First-principles data

Calculations on Ti [No. 223] with TM (remark: doubtful) yield a unit cell volume (8 atoms) of 139.1 Å³ and a volume per atom of 17.38 Å³.
Calculations on FeB-type TiSi [No. 62] with DFT (PBEsol) yield a unit cell volume of 116.4 Å³ and a number of formula units Z of 4.
Calculations on LuAlO3 [No. 221] with MACE-MPA-0 (machine-learned potential) yield a unit cell volume of 48.89 Å³ and a number of atoms in the cell of 5.
Calculations on Ta4GeB [No. 125] with DFT (r2SCAN) yield a unit cell volume (Z = 2) of 181.9 Å³ and a volume per atom of 15.16 Å³.
With DFT (r2SCAN), we obtain for CuBiO4 [No. 82] a unit cell volume of 171.2 Å³, a number of atoms in the cell of 12 and a volume per atom of 14.26 Å³.
Calculations on 4H-BaRuO3 with DFT (PBEsol) yield a unit cell volume (Z = 4) of 266.3 Å³.
Calculations on Ni5SiP [No. 123] with PET-OMat-S (machine-learned potential) yield a unit cell volume (Z = 1) of 78.18 Å³.
Calculations on BiScS2 [C2/c] with r2SCAN+rVV10 yield a unit cell volume of 391.0 Å³ and a number of formula units Z of 4.
With PET-OMat-S (machine-learned potential), we obtain for Zr2Ti3C4N [No. 71] a unit cell volume (20 atoms) of 225.2 Å³.
Calculations on In6Se3TeS2 [No. 8] with r2SCAN+rVV10 yield a unit cell volume of 711.5 Å³ and a number of atoms in the cell of 24.
With PET-OMat-S (machine-learned potential), we obtain for LaSc2In3N6 [P3m1] a unit cell volume (12 atoms) of 160.0 Å³.
Calculations on alpha-P4S3 [Pnma] with r2SCAN-L yield a unit cell volume of 1477 Å³, a number of atoms in the cell of 56 and a volume per atom of 26.37 Å³.
With DFT (r2SCAN), we obtain for anatase-type ZrO2 a unit cell volume (12 atoms) of 172.6 Å³ and a volume per atom of 14.38 Å³.
With PET-MAD-S 1.6+D3(BJ) (machine-learned potential), we obtain for Ga2AlB3N6 [Amm2] a unit cell volume of 283.0 Å³ and a number of formula units Z of 2.
Calculations on B1 YN with PET-OMAD-S (machine-learned potential) yield a unit cell volume (Z = 4) of 114.4 Å³.
With DFT (PBEsol), we obtain for Pd a unit cell volume of 58.25 Å³ and a number of atoms in the cell of 4.
Calculations on Hg2Mn2N [Cmmm] with PET-OMat-S (machine-learned potential) yield a unit cell volume of 183.2 Å³ and a number of formula units Z of 2.
With DFT (PBE), we obtain for HfCoNiSi2 [No. 5] a unit cell volume (30 atoms) of 404.8 Å³.
Calculations on Ta4CN [No. 149] with r2SCAN+rVV10 yield a unit cell volume of 241.6 Å³ and a number of formula units Z of 3.
With PET-MAD-S 1.6 (machine-learned potential), we obtain for C2Si3 [Imma] a unit cell volume (Z = 4) of 239.5 Å³.
With r2SCAN+rVV10, we obtain for Ag2CdGeS4 [Pmn21] a unit cell volume (Z = 2) of 362.1 Å³.
Calculations on L12 Fe3Ga [Pm-3m] with optPBE-vdW yield a unit cell volume (4 atoms) of 49.09 Å³.
Calculations on RbBaAs [No. 194] with r2SCAN+rVV10 yield a unit cell volume (6 atoms) of 203.9 Å³ and a volume per atom of 33.98 Å³.
With DFT (PBE), we obtain for LiScN2Cl2 [No. 14] a unit cell volume of 244.4 Å³ and a number of formula units Z of 2.